Calculated properties

* monoclinic PbVO$_2$F$_3$ in #9: DFT (PBE) volume of the unit cell 641.2 Å³, number of formula units Z 4
* rhombohedral ZnSc$_4$As$_4$S in #160: hybrid DFT (HSE06) volume of the unit cell (hexagonal axes) 805.0 Å³, number of atoms in the cell 30
* CrB-type ZrNi: EAM (force field) (remark: doubtful: it relaxed to a cell whose proportions differ from the given one's by over 8%) volume of the unit cell 126.7 Å³, number of formula units Z 4, volume per atom 15.84 Å³
* Zr2Ge in I4/mcm: DFT (r2SCAN) volume of the unit cell (Z = 4) 240.4 Å³
* monoclinic BaMn$_2$Si$_2$O$_7$ in #15: r2SCAN+U volume of the unit cell 1330 Å³, number of formula units Z 8, volume per atom 13.85 Å³
* orthorhombic WSi$_2$ in #21: DFT (r2SCAN) volume of the unit cell 642.7 Å³, number of formula units Z 16
* Mg2WN3 in C2/c: hybrid DFT (HSE06) volume of the unit cell (Z = 4) 281.7 Å³
* cubic WPt$_7$ in #225: HSE12s volume of the unit cell 482.0 Å³, number of atoms in the cell 32
* rhombohedral Li$_3$VS$_3$Te in #160: SevenNet-l3i5 (machine-learned potential) volume of the unit cell (hexagonal axes) 643.8 Å³, number of atoms in the cell 24, volume per atom 26.83 Å³
* Fe4As5Se3 in P1: DFT (r2SCAN) volume of the unit cell (12 atoms) 191.6 Å³
* Ni2GeSi in P21/m: r2SCAN+rVV10 volume of the unit cell 99.97 Å³, number of formula units Z 2
* tetragonal Co$_2$Pt$_4$AuPd in #99: DFT (PBEsol) volume of the unit cell (Z = 1) 113.5 Å³
* monoclinic Fr$_2$Tl$_2$IBr$_3$ in #6: hybrid DFT (HSE06) volume of the unit cell 376.7 Å³, number of formula units Z 1
* monoclinic BaW$_6$O$_{18}$ in #12: r2SCAN+U volume of the unit cell 1350 Å³, number of formula units Z 4
* HfTiVInC in Pmmm: DFT (r2SCAN) volume of the unit cell 77.88 Å³, number of atoms in the cell 5
* tetragonal CaDy$_3$Mn$_4$Si$_4$ in #99: DFT (r2SCAN) volume of the unit cell (12 atoms) 233.4 Å³
* orthorhombic CsSr$_2$TaO$_5$ in #71: DFT (r2SCAN) volume of the unit cell (Z = 2) 296.8 Å³, volume per atom 16.49 Å³
* rhombohedral ordered In$_{0.5}$Al$_{0.5}$P$_{0.5}$As$_{0.5}$ in #160: DFT (PBEsol) volume of the unit cell (hexagonal axes, 12 atoms) 288.5 Å³
* ZnTe in P63/mmc: PBEsol+D3 volume of the unit cell (Z = 2) 88.67 Å³
* trigonal ordered Hg$_{0.5}$Zn$_{0.5}$S$_{0.5}$Se$_{0.5}$ in #156: DFT (PBEsol) volume of the unit cell (12 atoms) 285.9 Å³
* orthorhombic Au$_4$AgSn in #65: DFT (PBEsol) volume of the unit cell 215.8 Å³, number of formula units Z 2, volume per atom 17.98 Å³
* trigonal PbGeSi$_2$O$_8$ in #156: DFT (PBEsol) volume of the unit cell (12 atoms) 250.0 Å³, volume per atom 20.84 Å³
* tetragonal YCuMnGe$_2$ in #119: DFT (PBEsol) volume of the unit cell (Z = 2) 166.3 Å³
* trigonal SnZnSeTe in #156: DFT (PBEsol) volume of the unit cell 128.7 Å³, number of formula units Z 1
* triclinic Sr$_4$Ni$_{11}$O$_{25}$ in #2: r2SCAN+rVV10 volume of the unit cell (80 atoms) 907.2 Å³
* tetragonal Zr$_3$Fe$_2$Cu in #123: N12 volume of the unit cell (6 atoms) 95.77 Å³, volume per atom 15.96 Å³
* hexagonal Ti$_3$Ru$_2$In$_3$ in #189: DFT (r2SCAN) volume of the unit cell (8 atoms) 141.1 Å³
* Ta2B3Se in P-3m1: DFT (PBE) volume of the unit cell (12 atoms) 155.9 Å³
* corundum-type Lu$_2$S$_3$: hybrid DFT (HSE06) volume of the unit cell (hexagonal axes, 30 atoms) 718.5 Å³
* tetragonal MgCdZn$_2$O$_4$ in #121: PET-MAD-S 1.6+D3(BJ) (machine-learned potential) volume of the unit cell 202.0 Å³, number of formula units Z 2, volume per atom 12.62 Å³
* orthorhombic GaAlIn2PAs3 in Pmm2, orthorhombic: hybrid DFT (HSE06) volume of the unit cell 199.0 Å³, number of formula units Z 1, volume per atom 24.87 Å³
* orthorhombic Ta$_6$Mo$_2$W$_3$Co in #71: PET-OMat-S (machine-learned potential) volume of the unit cell (Z = 2) 398.4 Å³, volume per atom 16.60 Å³